Calculated properties

At the PBEsol+U level, ZrSiO4 [#14] shows a cell volume V of 120.6 Å³ and a number of atoms in the cell of 12. At the GGA-PBEsol level, ScAl5N6 [#156] shows a volume of the unit cell of 132.6 Å³ and a number of formula units Z of 1.